DFT results

| crystal | symmetry | functional | RPA underestimation of the cohesive energy [eV/atom] |
|---|---|---|---|
| BeSO4 | I-4 | derived from diffusion Monte Carlo on cohesion (with LDA's fixed nodes) and from the RPA on formation and cohesion (on r²SCAN's orbitals) | 0.27 |
| chalcopyrite MgSiP₂ | - | derived from diffusion Monte Carlo on cohesion (with LDA's fixed nodes) and from the RPA on formation and cohesion (on r²SCAN's orbitals) | 0.09 |